First-principles data

Formula	Space group	Method	Unscreened Drude plasma energy [eV]	Minimum unscreened ħω_p over polarizations [eV]	Lowest plasmon energy [eV]	Plasmonic quality factor −ε1/ε2 at 633 nm	Solar absorptance of an opaque sample [%]	Luminous transmittance T_lum for a 10 nm thin film [%]
SmNiGa4	Cmcm	DFT-r2SCAN	4.65	3.55	14.40	0.13	36	17